Q: What does r²SCAN-L give for AlNZr3 (space group No. 63) (+2% uniaxial strain along [010])?
A: The DOS near EF (about ±0.2 eV) is 0.589 states/eV per atom.

Q: What does r2SCAN give for Mn4Cu3Al (space group Immm)?
A: The DOS near EF (about ±0.2 eV) is 0.712 states/eV per atom.